Computed values

r2SCAN meta-GGA run on Cu6 Ga2 Zn1 (C2/m, #12) finished: absorption of a small sphere in water (400 to 700 nm) = 20 μm²/μm³, absorption of a small sphere in water (700 to 1350 nm) = 2.1 μm²/μm³
r2SCAN meta-GGA run on C6 Ti5 V1 (C2/m, #12) finished: absorption of a small sphere in water (400 to 700 nm) = 10 μm²/μm³, absorption of a small sphere in water (700 to 1350 nm) = 5.1 μm²/μm³
r2SCAN meta-GGA run on K3ScZr2S6 (C2/m) finished: absorption of a small sphere in water (400 to 700 nm) = 3.2 μm²/μm³, absorption of a small sphere in water (700 to 1350 nm) = 17 μm²/μm³
r2SCAN meta-GGA run on Cr1 Mg1 Se2 (P4/mmm, #123) finished: absorption of a small sphere in water (400 to 700 nm) = 3.9 μm²/μm³, absorption of a small sphere in water (700 to 1350 nm) = 26 μm²/μm³
r2SCAN meta-GGA run on B2 C1 Ce1 (R-3m, #166) finished: absorption of a small sphere in water (400 to 700 nm) = 17 μm²/μm³, absorption of a small sphere in water (700 to 1350 nm) = 5.6 μm²/μm³
r2SCAN meta-GGA run on Ti10Sb6P (P-31m) finished: absorption of a small sphere in water (400 to 700 nm) = 16 μm²/μm³, absorption of a small sphere in water (700 to 1350 nm) = 5.5 μm²/μm³
r2SCAN meta-GGA run on Pd5 Si1 Sn1 (P4/mmm, #123) finished: absorption of a small sphere in water (400 to 700 nm) = 17 μm²/μm³, absorption of a small sphere in water (700 to 1350 nm) = 3.6 μm²/μm³
r2SCAN+rVV10 run on Ag2 Ba5 N2 (C2/m, #12) finished: absorption of a small sphere in water (400 to 700 nm) = 27 μm²/μm³, absorption of a small sphere in water (700 to 1350 nm) = 9.7 μm²/μm³
r2SCAN meta-GGA run on Ir1 Mg2 Sn1 (P63/mmc, #194) finished: absorption of a small sphere in water (400 to 700 nm) = 20 μm²/μm³, absorption of a small sphere in water (700 to 1350 nm) = 5.6 μm²/μm³
r2SCAN meta-GGA run on Ag5 Ga1 Mg2 (Pbam, #55) finished: absorption of a small sphere in water (400 to 700 nm) = 16 μm²/μm³, absorption of a small sphere in water (700 to 1350 nm) = 2.4 μm²/μm³
r2SCAN meta-GGA run on C1 Cu1 Mn1 Y2 (P4/mmm, #123) finished: absorption of a small sphere in water (400 to 700 nm) = 19 μm²/μm³, absorption of a small sphere in water (700 to 1350 nm) = 8.6 μm²/μm³
r2SCAN meta-GGA run on Au1 Eu1 In2 (Cmcm, #63) finished: absorption of a small sphere in water (400 to 700 nm) = 14 μm²/μm³, absorption of a small sphere in water (700 to 1350 nm) = 5.3 μm²/μm³
r2SCAN meta-GGA run on Co9 Mn1 V2 (P4/mmm, #123) finished: absorption of a small sphere in water (400 to 700 nm) = 9.8 μm²/μm³, absorption of a small sphere in water (700 to 1350 nm) = 3.1 μm²/μm³
r2SCAN meta-GGA run on Hg4 Li1 Mg1 Sc2 (R-3m, #166) finished: absorption of a small sphere in water (400 to 700 nm) = 16 μm²/μm³, absorption of a small sphere in water (700 to 1350 nm) = 6.7 μm²/μm³
r2SCAN meta-GGA run on Ag3 Pd1 (Pm-3m, #221) finished: absorption of a small sphere in water (400 to 700 nm) = 27 μm²/μm³, absorption of a small sphere in water (700 to 1350 nm) = 5.3 μm²/μm³
r2SCAN meta-GGA run on Mg1 Sc1 Y4 (P4/mmm, #123) finished: absorption of a small sphere in water (400 to 700 nm) = 21 μm²/μm³, absorption of a small sphere in water (700 to 1350 nm) = 6.9 μm²/μm³
r2SCAN meta-GGA run on Ga1 Ta1 (Cmcm, #63) finished: absorption of a small sphere in water (400 to 700 nm) = 13 μm²/μm³, absorption of a small sphere in water (700 to 1350 nm) = 5.0 μm²/μm³
r2SCAN meta-GGA run on NbIr4Al5 (P4/mmm) finished: absorption of a small sphere in water (400 to 700 nm) = 16 μm²/μm³, absorption of a small sphere in water (700 to 1350 nm) = 5.4 μm²/μm³
r2SCAN meta-GGA run on Mn1 Ni1 Sc1 (Imma, #74) finished: absorption of a small sphere in water (400 to 700 nm) = 16 μm²/μm³, absorption of a small sphere in water (700 to 1350 nm) = 4.5 μm²/μm³
r2SCAN meta-GGA run on Sc3RuAl2 (P4/mmm) finished: absorption of a small sphere in water (400 to 700 nm) = 12 μm²/μm³, absorption of a small sphere in water (700 to 1350 nm) = 3.7 μm²/μm³
r2SCAN meta-GGA run on Pd6 Pt1 Sc2 (Fmmm, #69) finished: absorption of a small sphere in water (400 to 700 nm) = 13 μm²/μm³, absorption of a small sphere in water (700 to 1350 nm) = 5.7 μm²/μm³
r2SCAN+rVV10 run on Zr3Te4S2 (P3m1) finished: absorption of a small sphere in water (400 to 700 nm) = 17 μm²/μm³, absorption of a small sphere in water (700 to 1350 nm) = 3.9 μm²/μm³
r2SCAN meta-GGA run on Ag1 Au3 Ge4 Sr2 (P-4m2, #115) finished: absorption of a small sphere in water (400 to 700 nm) = 25 μm²/μm³, absorption of a small sphere in water (700 to 1350 nm) = 5.7 μm²/μm³
r2SCAN meta-GGA run on Ca2 Cu1 Ga3 Pt4 (P-4m2, #115) finished: absorption of a small sphere in water (400 to 700 nm) = 22 μm²/μm³, absorption of a small sphere in water (700 to 1350 nm) = 4.8 μm²/μm³
r2SCAN meta-GGA run on Au2 In3 La2 (C2/m, #12) finished: absorption of a small sphere in water (400 to 700 nm) = 19 μm²/μm³, absorption of a small sphere in water (700 to 1350 nm) = 5.2 μm²/μm³
r2SCAN meta-GGA run on PrRhC2 (Amm2) finished: absorption of a small sphere in water (400 to 700 nm) = 15 μm²/μm³, absorption of a small sphere in water (700 to 1350 nm) = 3.3 μm²/μm³
r2SCAN meta-GGA run on Ge2 La1 Mg1 Ru2 (P4mm, #99) finished: absorption of a small sphere in water (400 to 700 nm) = 14 μm²/μm³, absorption of a small sphere in water (700 to 1350 nm) = 3.4 μm²/μm³
r2SCAN meta-GGA run on Ba1 Cu2 Si2 (I4/mmm, #139) finished: absorption of a small sphere in water (400 to 700 nm) = 19 μm²/μm³, absorption of a small sphere in water (700 to 1350 nm) = 10 μm²/μm³
r2SCAN meta-GGA run on Ag4 Au3 Ga1 (Immm, #71) finished: absorption of a small sphere in water (400 to 700 nm) = 35 μm²/μm³, absorption of a small sphere in water (700 to 1350 nm) = 1.6 μm²/μm³
r2SCAN meta-GGA run on B1 Co2 Fe1 Hf1 (P4/mmm, #123) finished: absorption of a small sphere in water (400 to 700 nm) = 9.6 μm²/μm³, absorption of a small sphere in water (700 to 1350 nm) = 3.6 μm²/μm³
r2SCAN meta-GGA run on As4 Ca2 Hf1 Nb1 (P2/m, #10) finished: absorption of a small sphere in water (400 to 700 nm) = 14 μm²/μm³, absorption of a small sphere in water (700 to 1350 nm) = 7.3 μm²/μm³
r2SCAN meta-GGA run on B1 Cu3 Pd3 (Fd-3m, #227) finished: absorption of a small sphere in water (400 to 700 nm) = 18 μm²/μm³, absorption of a small sphere in water (700 to 1350 nm) = 5.1 μm²/μm³